DFT results

compound  symmetry  method  result
Ti2SiGe  Amm2  PET-OMAD-S (machine-learned potential)  unit cell volume 120.5 Å³; number of atoms in the cell 8
BaCuBiAs  I4/mmm  r2SCAN  conventional cell volume (Z = 4) 444.5 Å³
WSe3  Ama2  r2SCAN+rVV10  cell volume (Z = 4) 445.9 Å³
A15 Nb3Bi  -  MS1  unit cell volume 151.7 Å³; number of atoms in the cell 8
Al  Fm-3m  PBE  unit cell volume 65.96 Å³; number of atoms in the cell 4
rock-salt NbC  Fm-3m  PBE  cell volume (Z = 4) 90.34 Å³
NaCa5Cu6P5Te  Cm  r2SCANh  cell volume (36 atoms) 691.6 Å³; volume per atom 19.21 Å³
Ni2RhO6  P4_2/mnm  r2SCAN  volume of the conventional unit cell 167.8 Å³; number of atoms in the cell 18